r2SCAN predicts that B13N2 (#12) has a S_vib(50 K) of 0 J/(mol K), a S_vib(100 K) of 6 J/(mol K), a S_vib(200 K) of 36 J/(mol K), a S_vib(298 K) of 84 J/(mol K), a S_vib(600 K) of 243 J/(mol K) and a S_vib(1000 K) of 405 J/(mol K).

r2SCAN gives Mn2Si (#71) an E above hull of 128 meV atom⁻¹, a cohesive energy (E_coh) of 3.93 eV/atom, a DOS at E_F of 0.49 per eV per atom, a bare electronic specific heat coefficient γ of 3.45 mJ/(mol K²) and a mass density of 6.02 g/cm3. In the lab, Mn2Si (phase not stated) shows a density of 6.2 g/cm³ (288 K).

r2SCAN predicts that K2Ni12As7 (#174) has an E above hull of 94 meV atom⁻¹, a cohesive energy (E_coh) of 3.96 eV/atom, a DOS at E_F of 0.61 per eV per atom, a bare electronic specific heat coefficient γ of 30.2 mJ/(mol K²) and a mass density of 7.35 g/cm3.

r2SCAN+rVV10 gives non-crystalline C0.48B0.42Si0.1 (2.847 g/cc) (remark: a learned potential made the glass; the glass is under strong stress) a vibrational entropy (300 K) of 0.817 k_B per atom and a zero-point energy per atom of 134 meV atom⁻¹.

r2SCAN+U predicts that La2CoGeO6 (#14) has a constant-volume heat capacity at 50 K of 33 J/(mol K), a constant-volume heat capacity at 100 K of 88 J/(mol K), a constant-volume heat capacity at 200 K of 164 J/(mol K), a constant-volume heat capacity at 298 K of 200 J/(mol K), a constant-volume heat capacity at 600 K of 235 J/(mol K) and a constant-volume heat capacity at 1000 K of 244 J/(mol K).

PBEsol+DMFT predicts that an isolated sheet of Ni5SiSe2 (#139) (layer number N = 1) has an electronic heat capacity coefficient of 11.824 mJ/(mol K²).

r2SCAN predicts that TaFeRuIr (#47) has an E above hull of 70 meV atom⁻¹, a cohesive energy (E_coh) of 6.88 eV/atom, a DOS at E_F of 0.59 per eV per atom, a bare electronic specific heat coefficient γ of 5.56 mJ/(mol K²), a mass density of 15.31 g/cm3 and a formation energy with SOC of -0.377 eV/atom.

r2SCAN gives HfPtGa2 (#63) an E above hull of 40 meV atom⁻¹, a cohesive energy (E_coh) of 5.20 eV/atom, a DOS at E_F of 0.30 per eV per atom, a bare electronic specific heat coefficient γ of 2.88 mJ/(mol K²), a mass density of 12.86 g/cm3 and a formation energy with SOC of -0.760 eV/atom.

PBEsol+DMFT gives Pd2Cu (#139) (same cell size and shape as Au2Cu) an electronic heat capacity coefficient of 10.422 mJ/(mol K²).

r2SCAN gives LaMnCoSi2 (#119) an E above hull of 27 meV atom⁻¹, a cohesive energy (E_coh) of 4.86 eV/atom, a DOS at E_F of 0.17 per eV per atom, a bare electronic specific heat coefficient γ of 2.00 mJ/(mol K²) and a mass density of 5.96 g/cm3.

r2SCAN predicts that NiPd4Zn5 (#123) has an E above hull of 17 meV atom⁻¹, a cohesive energy (E_coh) of 3.35 eV/atom, a DOS at E_F of 0.33 per eV per atom, a bare electronic specific heat coefficient γ of 7.7 mJ/(mol K²) and a mass density of 10.01 g/cm3.

r2SCAN predicts that Zr4NiP (P4/mcc) has an E above hull of 84 meV atom⁻¹, a cohesive energy (E_coh) of 5.83 eV/atom, a DOS at E_F of 0.84 per eV per atom, a bare electronic specific heat coefficient γ of 11.94 mJ/(mol K²) and a mass density of 6.78 g/cm3.

r2SCAN gives PdCuGa (C2/m) an E above hull of 87 meV atom⁻¹, a cohesive energy (E_coh) of 3.96 eV/atom, a DOS at E_F of 0.32 per eV per atom, a bare electronic specific heat coefficient γ of 2.25 mJ/(mol K²) and a mass density of 9.75 g/cm3.

PET-MAD, harmonic, at constant volume, on a structure that the potential relaxed and DFT didn't gives SrRh2Ge4 (P63/mmc) a harmonic heat capacity at 298 K by a learned potential of 167.3 J/(mol K).

PBEsol+DMFT predicts that Hf3NbC2N2 (#166) has an electronic heat capacity coefficient of 6.184 mJ/(mol K²).

r2SCAN predicts that NbCoB2 (#62) has a S_vib(50 K) of 1.6 J/(mol K), a S_vib(100 K) of 11.6 J/(mol K), a S_vib(200 K) of 38.8 J/(mol K), a S_vib(298 K) of 64.0 J/(mol K), a S_vib(600 K) of 122.0 J/(mol K) and a S_vib(1000 K) of 170.0 J/(mol K).